Formula & Symmetry & Method & Result \\
\hline
Sn$_{3}$GaPd$_{4}$Sr$_{2}$ & P$\bar{4}$m2 & r2SCAN meta-GGA & Poisson's ratio 0.40; density 7.57 g/cc; B 81.2 GPa; bulk modulus divided by modulus of rigidity 4.54 \\
Ba8IrAgAu2 & P2/m & r2SCAN meta-GGA & Poisson's ratio 0.33; density 5.21 g/cc; B 18.0 GPa \\